Within r2SCAN50, CuNCO (Pm) is found to have a strong-absorption edge at α = 10 × 10⁴ cm⁻¹ of 5.628 eV, a reflectance R at λ = 589 nm of 12.74 %, a refractive index n (λ = 589 nm) of 2.110, an extinction coefficient κ (λ = 589 nm) of 0.000, a refractive index n (λ = 193 nm) of 3.068 and an extinction coefficient κ (λ = 193 nm) of 0.623.

Within DFT-r2SCAN, ilmenite-type ZnGeO3 is found to have a strong-absorption edge at α = 10 × 10⁴ cm⁻¹ of 4.679 eV, a reflectance R at λ = 589 nm of 11.26 %, a refractive index n (λ = 589 nm) of 2.010, an extinction coefficient κ (λ = 589 nm) of 0.000, a refractive index n (λ = 193 nm) of 2.296 and an extinction coefficient κ (λ = 193 nm) of 0.348.

MgZnBiSbN4 (Pc) (biaxially strained by +2% in the (001) plane, cell otherwise fixed) was studied in DFT-PBEsol, where its strong-absorption edge at α = 10 × 10⁴ cm⁻¹ equals 1.581 eV, its reflectance R at λ = 589 nm equals 25.81 %, its refractive index n (λ = 589 nm) equals 2.584, its extinction coefficient κ (λ = 589 nm) equals 1.042, its refractive index n (λ = 193 nm) equals 2.036 and its extinction coefficient κ (λ = 193 nm) equals 1.668.

Within SOGGA11-X, RuCu2O2F4 (C2/m) is found to have a strong-absorption edge at α = 10 × 10⁴ cm⁻¹ of 3.143 eV, a reflectance R at λ = 589 nm of 22.35 %, a refractive index n (λ = 589 nm) of 2.793, an extinction coefficient κ (λ = 589 nm) of 0.000, a refractive index n (λ = 193 nm) of 1.649 and an extinction coefficient κ (λ = 193 nm) of 0.620.

Within r2SCAN0, Al2B6N5P3 (P3m1) (uniaxial strain ∥ [1-100]: +1%) is found to have a strong-absorption edge at α = 10 × 10⁴ cm⁻¹ of 5.079 eV, a reflectance R at λ = 589 nm of 17.78 %, a refractive index n (λ = 589 nm) of 2.458, an extinction coefficient κ (λ = 589 nm) of 0.000, a refractive index n (λ = 193 nm) of 3.094 and an extinction coefficient κ (λ = 193 nm) of 0.541.

Within rev-vdW-DF2, CdGeMg2O4 (Pmm2) is found to have a strong-absorption edge at α = 10 × 10⁴ cm⁻¹ of 1.618 eV, a reflectance R at λ = 589 nm of 27.28 %, a refractive index n (λ = 589 nm) of 2.527, an extinction coefficient κ (λ = 589 nm) of 1.209, a refractive index n (λ = 193 nm) of 1.960 and an extinction coefficient κ (λ = 193 nm) of 1.194.

Mg3ZnSe2S2 (Pm) (2 + 2 superlattice) was studied in HSE03, where its strong-absorption edge at α = 10 × 10⁴ cm⁻¹ equals 4.448 eV, its reflectance R at λ = 589 nm equals 14.10 %, its refractive index n (λ = 589 nm) equals 2.202, its extinction coefficient κ (λ = 589 nm) equals 0.000, its refractive index n (λ = 193 nm) equals 2.830 and its extinction coefficient κ (λ = 193 nm) equals 1.525.

NaLiRaSnS4 (I-4) (in the NaLiRaSnSe4 lattice) was studied in DFT-PBEsol, where its strong-absorption edge at α = 10 × 10⁴ cm⁻¹ equals 2.940 eV, its reflectance R at λ = 589 nm equals 19.24 %, its refractive index n (λ = 589 nm) equals 2.563, its extinction coefficient κ (λ = 589 nm) equals 0.001, its refractive index n (λ = 193 nm) equals 1.957 and its extinction coefficient κ (λ = 193 nm) equals 1.888.

Within DFT-HSE06, AlWN3 (Pmc2_1) is found to have a strong-absorption edge at α = 10 × 10⁴ cm⁻¹ of 2.726 eV, a reflectance R at λ = 589 nm of 25.46 %, a refractive index n (λ = 589 nm) of 3.037, an extinction coefficient κ (λ = 589 nm) of 0.000, a refractive index n (λ = 193 nm) of 2.096 and an extinction coefficient κ (λ = 193 nm) of 1.436.

Sr2LuSbO6 (C2/m) was studied in DFT-PBEsol, where its strong-absorption edge at α = 10 × 10⁴ cm⁻¹ equals 4.455 eV, its reflectance R at λ = 589 nm equals 12.91 %, its refractive index n (λ = 589 nm) equals 2.122, its extinction coefficient κ (λ = 589 nm) equals 0.000, its refractive index n (λ = 193 nm) equals 2.801 and its extinction coefficient κ (λ = 193 nm) equals 0.847.

Within DFT-HSE06, Pb5Ge3O8 (I4mm) is found to have a strong-absorption edge at α = 10 × 10⁴ cm⁻¹ of 3.135 eV, a reflectance R at λ = 589 nm of 21.67 %, a refractive index n (λ = 589 nm) of 2.742, an extinction coefficient κ (λ = 589 nm) of 0.011, a refractive index n (λ = 193 nm) of 1.824 and an extinction coefficient κ (λ = 193 nm) of 1.630.

LiRhSe2 (P-3m1) was studied in DFT-r2SCAN, where its strong-absorption edge at α = 10 × 10⁴ cm⁻¹ equals 1.149 eV, its reflectance R at λ = 589 nm equals 44.45 %, its extinction coefficient κ (λ = 589 nm) equals 2.128 and its refractive index n (λ = 193 nm) equals 2.122.